Computed values

| formula | space group | functional | states at the Fermi level [per eV per atom] |
|---|---|---|---|
| CeZnGeO | P4/nmm | r2SCAN | 0.32 |
| intermetallic YRuGa4 | Pmma | r2SCAN | 0.30 |
| Ta4Au2CN | P-3m1 | r2SCAN | 0.43 |
| intermetallic AuAlSn | C2/m | r2SCAN | 0.29 |